Simulation summary

Within r2SCAN, phosphoric anhydride (Fdd2) (at 600 K) is found to have an isochoric heat capacity of 2.70 MJ/(m³ K). high-barium disilicate (at 300 K) was studied in r2SCAN, where its isochoric heat capacity equals 1.80 MJ/(m³ K). alpha-cristobalite silicon(IV) oxide (at 300 K) was studied in r2SCAN, where its isochoric heat capacity equals 1.71 MJ/(m³ K).